Calculated properties

r²SCAN + spin-orbit coupling run on Ti₂Fe₂Co₂InGa (space group #115) finished: local orbital moment on Co for spin quantisation along the c axis = 0.048 μB, m_L(Fe) with spins along the a direction = 0.047 μB, m_L(Co) with spins along the a direction = 0.049 μB
r²SCAN + spin-orbit coupling run on LiMnF₅ (space group #59) finished: Mn orbital moment for magnetization along the b axis = -0.023 μB
r²SCAN + spin-orbit coupling run on Ni₂PdCu₃ (space group #166) finished: local orbital moment on Pd for spin quantisation along the c axis = 0.006 μB, m_L(Pd) with spins along the a direction = 0.003 μB
r²SCAN + spin-orbit coupling run on C₂₆H₃₀Cu₂N₄O₁₀ (space group #2) finished: copper orbital moment m_orb for the [1 −0.58 0.37] spin direction = 0.025 μB, copper orbital moment m_orb for the [0.46 1 −0.37] spin direction = 0.026 μB
r²SCAN + spin-orbit coupling run on Hf₅Mn₄Fe (space group #123) finished: local orbital moment on Fe for spin quantisation along the c axis = 0.016 μB, m_L(Fe) with spins along the a direction = 0.003 μB
r²SCAN + spin-orbit coupling run on Zr2FePdCu2In2 (space group P-4m2) finished: local orbital moment on Fe for spin quantisation along the c axis = 0.042 μB, m_L(Fe) with spins along the a direction = 0.042 μB
r²SCAN + spin-orbit coupling run on Rh₂VGe (space group #59) finished: local orbital moment on V for spin quantisation along the c axis = 0.001 μB
r²SCAN + spin-orbit coupling run on Hf₅MnSn₂ (space group #140) finished: local orbital moment on Mn for spin quantisation along the c axis = -0.031 μB, m_L(Mn) with spins along the a direction = -0.032 μB